Calculated properties

Formula & Symmetry & Case & Theory & Remark & Result \\
\hline
YCo2P2 & P4/nmm & (100) surface, 3.9 Å film & DFT-PBEsol & doubtful & near-EF spin polarization -27.79 % \\
CP₃S₄Sc₈ & R3̄m, no. 166 & - & DFT (r2SCAN) & - & modulus of elasticity in shear 77.2 GPa; E-modulus 187 GPa; ν 0.21; density 3.50 g/cm3; K 108 GPa; elastic anisotropy index Aᵁ 0.18 \\
Hg3(BO3)2 & R-3c & - & r2SCAN+rVV10 & - & bulk-to-shear modulus ratio 2.64; longitudinal wave velocity 3.09 km s⁻¹; S-wave velocity VS 1.55 km s⁻¹; vm 1.74 km s⁻¹; θ_Debye 219 K; minimum lattice thermal conductivity 0.61 W/(m K) \\
Pd2Cu2Ag2Au & C2/m & - & DFT (r2SCAN) & - & cell volume per atom 15.0 A^3/atom \\
Pnma Sr2Ge(010) on C2/c Y2SiO5(11-1) & - & - & r2SCAN+rVV10 & - & work of separation W_sep 1.44 J m-2; closest atomic contact across the interface 2.38 angstrom; interface dipole barrier 1.10 eV \\
Ba4IrO6 & R-3c & (11-20) surface, ending in 2 Ba over 2 O, from the bulk band edges & DFT (r2SCAN) & - & valence band maximum below the vacuum level 2.01 eV \\
CsKPtTe2Se & P-1 & - & r2SCAN+rVV10 & - & magnetization M 0.00 μB per atom \\
Heusler AlCu₂Ti & - & Ni atom occupying a Cu lattice site, 1 of 16 replaced & DFT (r2SCAN) & - & cell length a 5.971 angstrom; mean dopant–neighbour distance over the 8 closest atoms 2.560 angstrom; volume change per atom -0.455 % \\